First-principles data

compound & symmetry & method & remark & result \\
\hline
B2 ScIr & Pm-3m & DFT (r2SCAN) & - & magnetic moment 0.00 μB per formula unit \\
GeWO4 & Pnna & B3LYP & - & magnetic moment per formula unit 0.00 μB \\
Tb2Pd6P & Fm-3m & DFT (r2SCAN) & 4f moments left out & magnetic moment 0.00 μB/formula unit \\
NbMo3Se5Te3 & P3m1 & HSE06+D3(BJ) & another spin order may be lower & net magnetic moment per formula unit 0.92 μB \\
LaGd3V4O16 & C222 & DFT (r2SCAN) & - & magnetic moment per formula unit 7.00 μB \\
NiPt5Fe2 & I4/mmm & r²SCAN+rVV10 & another spin order may be lower & magnetic moment per formula unit 9.85 μB \\
Cs2RbPd3In5 & P-6m2 & r²SCAN+rVV10 & - & net moment per formula unit 0.00 μB \\
ThVN3 & R3c & DFT (r2SCAN) & - & net magnetic moment 0.00 μB/formula unit \\
La2CoSn & Pnma & DFT (PBEsol) & another spin order may be lower & net moment 0.57 μB/formula unit \\
CuAu3Al2 & Pmn21 & DFT (r2SCAN) & - & total spin moment 0.00 μB/formula unit \\
C15 ScCo2 & - & PBE+D3 & - & net magnetic moment per formula unit 1.61 μB \\
MoCo8 & I4/mmm & DFT (r2SCAN) & - & magnetic moment per formula unit 13.22 μB \\
Ba9As2Se6 & C2/m & DFT (r2SCAN) & - & net moment 0.00 μB per formula unit \\
FeBr2 & C2/m & EV93 & not the ground state & net magnetic moment 0.00 μB/formula unit \\
BaCaNH & R3m & PBE0 & - & magnetic moment 0.00 μB/formula unit \\
L10 FePt & P4/mmm & DFT (r2SCAN) & - & magnetic moment per formula unit 3.55 μB \\